| compound | space group | theory | result |
|---|---|---|---|
| Rb3NbTe3Se | R3m | r2SCAN+rVV10 shifted to the HSE06 gap | calculated absorption onset energy minus bandgap 0.03 eV; lowest photon energy with direct absorption coefficient α_dir ≥ 10 μm⁻¹ 2.28 eV; α at 589 nm (direct transitions only) 3.7 per μm; maximum theoretical PV efficiency for a 0.5-micrometer-thick absorber (direct absorption only) 24.7 % |
| Ga2BiP | I-42d | r2SCAN+rVV10 shifted to the HSE06 gap | calculated absorption onset energy minus bandgap 0.21 eV; lowest photon energy with direct absorption coefficient α_dir ≥ 10 μm⁻¹ 1.86 eV; α at 589 nm (direct transitions only) 31 per μm; maximum theoretical PV efficiency for a 0.5-micrometer-thick absorber (direct absorption only) 14.7 % |
| Cs2Na2TiTe4 | C222 | r2SCAN+rVV10 shifted to the HSE06 gap | calculated absorption onset energy minus bandgap 0.22 eV; lowest photon energy with direct absorption coefficient α_dir ≥ 10 μm⁻¹ 2.66 eV; α at 589 nm (direct transitions only) 0.00 per μm; maximum theoretical PV efficiency for a 0.5-micrometer-thick absorber (direct absorption only) 16.1 % |
| ZnPd3O6 | Cmmm | r2SCAN shifted to the HSE06 gap | calculated absorption onset energy minus bandgap 0.22 eV; lowest photon energy with direct absorption coefficient α_dir ≥ 10 μm⁻¹ 1.90 eV; α at 589 nm (direct transitions only) 8.6 per μm; maximum theoretical PV efficiency for a 0.5-micrometer-thick absorber (direct absorption only) 27.8 % |
| CuHgPtO4 | Imma | r2SCAN shifted to the HSE06 gap | calculated absorption onset energy minus bandgap 0.51 eV; lowest photon energy with direct absorption coefficient α_dir ≥ 10 μm⁻¹ 2.61 eV; α at 589 nm (direct transitions only) 0.021 per μm; maximum theoretical PV efficiency for a 0.5-micrometer-thick absorber (direct absorption only) 12.1 % |
| TiTeSe4 | P2/m | r2SCAN+rVV10 shifted to the HSE06 gap | calculated absorption onset energy minus bandgap 0.25 eV; lowest photon energy with direct absorption coefficient α_dir ≥ 10 μm⁻¹ 1.05 eV; α at 589 nm (direct transitions only) 34 per μm; maximum theoretical PV efficiency for a 0.5-micrometer-thick absorber (direct absorption only) 14.0 % |
| Bi2AlTe2BrCl4 | C2/c | r2SCAN shifted to the HSE06 gap + spin-orbit coupling | calculated absorption onset energy minus bandgap 0.42 eV; lowest photon energy with direct absorption coefficient α_dir ≥ 10 μm⁻¹ 1.70 eV; α at 589 nm (direct transitions only) 11 per μm; maximum theoretical PV efficiency for a 0.5-micrometer-thick absorber (direct absorption only) 17.5 % |
| HfI4 | C2/c | r2SCAN shifted to the HSE06 gap + spin-orbit coupling | calculated absorption onset energy minus bandgap 0.19 eV; lowest photon energy with direct absorption coefficient α_dir ≥ 10 μm⁻¹ 3.00 eV; α at 589 nm (direct transitions only) 0.00 per μm; maximum theoretical PV efficiency for a 0.5-micrometer-thick absorber (direct absorption only) 7.6 % |
| RbCuBr2F | P21/m | r2SCAN+rVV10 shifted to the HSE06 gap | calculated absorption onset energy minus bandgap 0.01 eV; α at 589 nm (direct transitions only) 0.00 per μm; maximum theoretical PV efficiency for a 0.5-micrometer-thick absorber (direct absorption only) 16.7 % |
| Rb2LiPSe4 | Fddd | r2SCAN+rVV10 shifted to the HSE06 gap | calculated absorption onset energy minus bandgap 0.29 eV; lowest photon energy with direct absorption coefficient α_dir ≥ 10 μm⁻¹ 4.08 eV; α at 589 nm (direct transitions only) 0.00 per μm; maximum theoretical PV efficiency for a 0.5-micrometer-thick absorber (direct absorption only) 5.3 % |
| RbK3Cu2As2 | Pm | r2SCAN+rVV10 shifted to the HSE06 gap | calculated absorption onset energy minus bandgap 0.39 eV; lowest photon energy with direct absorption coefficient α_dir ≥ 10 μm⁻¹ 2.53 eV; α at 589 nm (direct transitions only) 0.50 per μm; maximum theoretical PV efficiency for a 0.5-micrometer-thick absorber (direct absorption only) 17.3 % |
| Ir2Se3 | R-3c | r2SCAN shifted to the HSE06 gap | calculated absorption onset energy minus bandgap 0.36 eV; lowest photon energy with direct absorption coefficient α_dir ≥ 10 μm⁻¹ 1.90 eV; α at 589 nm (direct transitions only) 28 per μm; maximum theoretical PV efficiency for a 0.5-micrometer-thick absorber (direct absorption only) 21.9 % |
| KIn2Sn2Cl7 | Imm2 | r2SCAN+rVV10 shifted to the HSE06 gap | calculated absorption onset energy minus bandgap 0.01 eV; lowest photon energy with direct absorption coefficient α_dir ≥ 10 μm⁻¹ 2.76 eV; α at 589 nm (direct transitions only) 0.00 per μm; maximum theoretical PV efficiency for a 0.5-micrometer-thick absorber (direct absorption only) 13.3 % |
| Ra2CoNbO6 | I4/mmm | r2SCAN+U shifted to the HSE06 gap | calculated absorption onset energy minus bandgap 0.06 eV; lowest photon energy with direct absorption coefficient α_dir ≥ 10 μm⁻¹ 2.83 eV; α at 589 nm (direct transitions only) 0.00 per μm; maximum theoretical PV efficiency for a 0.5-micrometer-thick absorber (direct absorption only) 11.7 % |
| CaBiPuO6 | P-31c | r2SCAN shifted to the HSE06 gap | calculated absorption onset energy minus bandgap 0.01 eV; lowest photon energy with direct absorption coefficient α_dir ≥ 10 μm⁻¹ 2.76 eV; α at 589 nm (direct transitions only) 0.00 per μm; maximum theoretical PV efficiency for a 0.5-micrometer-thick absorber (direct absorption only) 8.6 % |
| Y3AsTe3 | P63/m | r2SCAN+rVV10 shifted to the HSE06 gap | calculated absorption onset energy minus bandgap 0.36 eV; lowest photon energy with direct absorption coefficient α_dir ≥ 10 μm⁻¹ 1.98 eV; α at 589 nm (direct transitions only) 14 per μm; maximum theoretical PV efficiency for a 0.5-micrometer-thick absorber (direct absorption only) 14.2 % |